## SrZrN2 (R-3m)
r2SCAN results
min. optical phonon freq. at Γ (imag. as negative): 83.08 1/cm

## Ta on H-terminated diamond(111)
r2SCAN with HSE06 band edges results
remark: this method failed its lab check
n-type Schottky barrier height: 4.77 eV
p-type Schottky barrier height: 0.53 eV

## Sc4MgRuGa2 (R-3m)
r2SCAN results
magnitude of e²qQ/h at the Ru site: 70.9 MHz
maximum ruthenium nuclear quadrupole resonance (NQR) frequency: 21.3 MHz
EFG tensor eigenvalue Vzz for Ga: 2.17 ×10²¹ V/m²
(Vxx − Vyy)/Vzz at the Ga site: 0.00
magnitude of e²qQ/h at the Ga site: 8.97 MHz
maximum gallium nuclear quadrupole resonance (NQR) frequency: 4.49 MHz

## CaPdSrZn (R3m)
r2SCAN+rVV10 results
magnitude of e²qQ/h at the Ca site: 0.227 MHz
maximum calcium nuclear quadrupole resonance (NQR) frequency: 0.049 MHz
EFG tensor eigenvalue Vzz for Pd: 5.25 ×10²¹ V/m²
(Vxx − Vyy)/Vzz at the Pd site: 0.00
magnitude of e²qQ/h at the Pd site: 83.8 MHz
maximum palladium nuclear quadrupole resonance (NQR) frequency: 25.1 MHz

## B4H10 (P21/c)
r2SCAN+rVV10 shifted to the HSE06 gap results
refractive index extrapolated to infinite wavelength: 1.63
clamped-ion dielectric permittivity ε(∞): 2.64
real part of the complex refractive index at 589 nm: 1.64
long-wavelength birefringence: 0.051
optical birefringence at 589 nm: 0.054
Abbe's number: 51

## TiSe2(0001) (P-3m1) on RbNdO2(0001) (R-3m)
r2SCAN+rVV10 results
shortest distance across the interface: 3.55 Å
dipole-induced potential shift at the interface: 3.82 eV

## BCo6Sn2 (P-62m)
PET-OMat-S (machine-learned potential) results
remark: without LO-TO splitting
highest Γ-point phonon frequency: 567 1/cm

## beta-Ga2O3 (C2/m), S_O-Mg_Ga pair
HSE06 results
remark: Mg_Ga–S_O(+5) has rearranged away from the named sites; Mg_Ga–S_O(+5) may not be converged; shallow levels aren't counted
q_max (most positive stable charge): 5 e

## GeNbZr (P4/nmm)
r2SCAN results
reflectance (λ = 450 nm): 53 %
reflectance (λ = 550 nm): 50 %
reflectance (λ = 633 nm): 50 %
reflectance (λ = 650 nm): 51 %

## Mn2AsTe (P-6m2)
r2SCAN results
compression modulus: 64 GPa

## Cs3GaI5K (P1)
SG4 results
remark: doubtful: it includes the strain energy of another functional's geometry
ΔE_mix vs. I4 K4GaI5 and I4 Cs4GaI5: 6.754 meV atom⁻¹

## GeMg2O4 (Fd-3m), Ge_Mg
DD-RSH-CAM results
remark: further charges may be stable
(2+/0) CTL above the VBM: 5.42 eV
(2+/0) CTL below the CBM: 1.80 eV

## Zr3Au/3C-SiC(110) Schottky junction
r2SCAN results
interfacial energy σ: 1.25 J/m^2

## PSe2TeY4 (P2/m)
r2SCAN+rVV10 results
rigidity modulus: 47.3 GPa
elastic modulus (E): 118 GPa
Poisson's ratio (μ): 0.25
crystal density: 5.62 g/cm³
inverse volume compressibility: 79.5 GPa
universal anisotropy factor AU: 1.1

## OSr (P63/mmc)
r2SCAN results
vibrational free energy at 50 K: 42 meV atom⁻¹
vibrational free energy at 100 K: 39 meV atom⁻¹
vibrational free energy at 200 K: 26 meV atom⁻¹
vibrational free energy at 298 K: 2 meV atom⁻¹
vibrational free energy at 600 K: -111 meV atom⁻¹
vibrational free energy at 1000 K: -319 meV atom⁻¹

## cubic HfO7P2 (Pa-3), electron carriers
r2SCAN with spin–orbit coupling results
maximum power factor divided by relaxation time at 300 K: 11 ×10¹⁰ W/(m K² s)
maximum power factor divided by relaxation time at 600 K: 21 ×10¹⁰ W/(m K² s)
maximum power factor divided by relaxation time at 900 K: 22 ×10¹⁰ W/(m K² s)

## BaMgF4 (Cmc21)
r2SCAN results
B/G: 1.79
longitudinal sound velocity: 4.84 km/s
vt: 2.74 km/s
mean sound velocity vm: 3.04 km/s
Debye temperature θD: 372 K
lower limit of lattice thermal conductivity: 0.97 W/m-K
measured: longitudinal speed of sound = 4.807 km/s (orthorhombic, 293 K, Hill average of measured single-crystal constants, ultrasonic pulse), transverse speed of sound = 2.704 km/s (orthorhombic, 293 K, Hill average of measured single-crystal constants, ultrasonic pulse), Debye temperature = 367.4 K (orthorhombic, 293 K, from elastic constants, Hill average of measured single-crystal constants, ultrasonic pulse)

## CdP2Sn chalcopyrite, on the r2SCAN+rVV10 structure
an optimally tuned hybrid with spin-orbit coupling results
calculated minimum direct band gap: 1.14 eV
measured: band gap = 1.17 eV (chalcopyrite)

## LiScPb2O6 (R3), +1.6% uniaxial strain along [11-20], other dimensions held
r2SCAN+rVV10 results
strain-induced change in total energy: 1.991 meV atom⁻¹
σ (uniaxial, tension positive): 3.174 GPa

## C8H6BrNS (P212121)
r2SCAN+rVV10 shifted to the HSE06 gap results
refractive index at 589 nm for light polarized along a: 2.43
refractive index nb at 589 nm: 1.93
RI at 589 nm (along c): 1.99

## Rb2CuCr4O14·2H2O (P-1)
r2SCAN+U results
EFG tensor eigenvalue Vzz for Rb: -2.16 ×10²¹ V/m²
(Vxx − Vyy)/Vzz at the Rb site: 0.93
magnitude of e²qQ/h at the Rb site: 6.97 MHz
maximum rubidium nuclear quadrupole resonance (NQR) frequency: 3.96 MHz
EFG tensor eigenvalue Vzz for Cu: -19.2 ×10²¹ V/m²
(Vxx − Vyy)/Vzz at the Cu site: 0.36

## MgN4WZn2 (I-42m)
r2SCAN results
remark: signs depend on the cell's orientation
Pockels tensor component r63 (electronic part): 1.99 pm/V
Pockels tensor component r41 (electronic part): 1.75 pm/V

## ordered MoSe0.5Te1.5 (C2/m), 2D form, 2 layers
LDA results
surface ionisation energy: 5.3 eV

## C2H8INS (P21/c)
r2SCAN+rVV10 results
calculated minimum direct band gap: 4.43 eV
calculated Eg^SOC: 4.27 eV

## ordered Na0.5Li2.5Sn2 (R3m)
r2SCAN results
compression modulus: 28 GPa

## As22Ba13Si6Sn8 (I-42m), V_Sn, in the growth that favours it most
r2SCAN+rVV10 with HSE06 band edges results
charge-state +2 formation energy (EF at the VB maximum): 0.82 eV
charge-state +1 formation energy (EF at the VB maximum): 1.02 eV
charge-state 0 formation energy (EF at the VB maximum): 1.28 eV
charge-state -1 formation energy (EF at the VB maximum): 2.20 eV
charge-state -2 formation energy (EF at the VB maximum): 2.61 eV

## ordered Mg0.5Cd0.5S (P1)
r2SCAN shifted to the HSE06 gap results
refractive index extrapolated to infinite wavelength: 2.18
clamped-ion dielectric permittivity ε(∞): 4.75
real part of the complex refractive index at 589 nm: 2.28
long-wavelength birefringence: 0.072
optical birefringence at 589 nm: 0.087
Abbe's number: 15

## In2Ru (I4/mcm), on the lattice of RuSn2
r2SCAN+SOC results
density of states within about 0.4 eV of the Fermi energy: 0.513 states/eV per atom

## GeH6Na2O6 (P-3)
r2SCAN+rVV10 results
crystal density: 2.84 g/cm³
ΔE vs. competing phases: -15 meV atom⁻¹
cohesive energy per atom: 3.96 eV/atom

## ordered Ba0.5Ca0.5Mg (P4/mmm)
r2SCAN results
Ba 5d projected DOS at the Fermi level (states/eV per Ba atom): 1.02
Ca 3d projected DOS at the Fermi level (states/eV per Ca atom): 0.79

## Hf2SSe5Zr (P3m1), at 0.5 GPa
r2SCAN+rVV10 results
calculated VBM–CBM gap: 0.7 eV

## CaHfPd6 (P4/mmm)
r2SCAN results
rigidity modulus: 56.9 GPa
elastic modulus (E): 150 GPa
Poisson's ratio (μ): 0.32
crystal density: 10.8 g/cm³
inverse volume compressibility: 138 GPa
universal anisotropy factor AU: 0.56